Simulation summary

With HSE, we obtain for a Pt substitutional on Al in non-crystalline Zr2Al2O7 (mean over sites) (remark: this method failed its lab check; a learned potential made the glass) an effective U for charge state 0 of -0.11 eV, an effective U for charge state -1 of 1.97 eV and an effective U for charge state -2 of -0.55 eV.